## Np2LiNa3O6 (space group No. 2)
r2SCAN results
cell volume: 329.0 Å³
number of atoms in the cell: 24
volume per atom: 13.71 Å³

## C28H26N4S4 (space group No. 2)
HSE06+D3(BJ) results
remark: doubtful: the cell isn't fully relaxed
volume of the conventional unit cell: 642.0 Å³
number of formula units Z: 1

## hcp Mg
PBEsol results
unit cell volume (2 atoms): 44.93 Å³
volume per atom: 22.47 Å³

## RTA (RbTiO5As)
PBE+D3 results
cell volume: 966.4 Å³
number of atoms in the cell: 64
volume per atom: 15.10 Å³

## Tl2MgSnSe4 (space group I-42m)
r2SCAN+rVV10 results
unit cell volume: 440.3 Å³
number of formula units Z: 2

## AlInO3 (space group No. 33)
r2SCAN results
cell volume V: 451.2 Å³
number of atoms in the cell: 40

## N (space group C2221)
rVV10 results
remark: doubtful: two programs disagree under rVV10
conventional cell volume: 159.9 Å³
number of atoms in the cell: 8

## Bi2Ag3In2 (space group No. 12)
LDA results
conventional cell volume (14 atoms): 317.9 Å³

## Ni2PtCo3 (space group No. 141)
PBEsol results
cell volume V: 270.1 Å³
number of formula units Z: 4
volume per atom: 11.25 Å³

## scheelite-type MoBaO4 (space group No. 88)
LDA results
cell volume (24 atoms): 377.9 Å³
volume per atom: 15.75 Å³

## SnTl2H5F (space group No. 107)
PBEsol results
volume of the unit cell: 275.6 Å³
number of atoms in the cell: 18

## AlGa5Sb5P (space group No. 8)
PET-MAD-S 1.6 (machine-learned potential) results
volume of the unit cell (24 atoms): 658.3 Å³
volume per atom: 27.43 Å³

## WTaSe2Te2 (space group P-6m2)
r2SCAN+D3(BJ) results
unit cell volume: 142.0 Å³
number of formula units Z: 1

## AlGa3BAs5 (space group No. 160)
HSE06 results
unit cell volume (hexagonal axes): 632.5 Å³
number of formula units Z: 3

## K2HfCl6 (space group Fm-3m)
HSEsol results
unit cell volume (36 atoms): 990.4 Å³

## Ga2AsBi (space group No. 156)
PBE results
volume of the unit cell (Z = 1): 114.0 Å³